## Ti3Ru (Immm), on the lattice of Zr3Ru
PBEsol results
remark: without LO-TO splitting
highest optical phonon frequency at Γ: 176 1/cm

## ScAuAg (I4mm), uniaxial strain ε = -1% along [110]
HSE06 results
remark: without LO-TO splitting
highest optical phonon frequency at Γ: 219 1/cm